1. TiV$_{3}$O$_{8}$ in Immm, #71: SevenNet-0 (machine-learned potential) volume of the conventional unit cell (Z = 2) 251.0 Å³
2. Cs$_{2}$S$_{4}$O$_{13}$ in C2/c, #15: r2SCAN+rVV10 volume of the conventional unit cell (Z = 4) 1284 Å³
3. willemite-type Zn$_{2}$GeO$_{4}$: AM05 volume of the conventional unit cell (hexagonal axes) 1685 Å³, number of atoms in the cell 126
4. Na$_{3}$Li$_{3}$Sb$_{2}$ in P$\bar{6}$m2, #187: PBEsol volume of the conventional unit cell (8 atoms) 195.6 Å³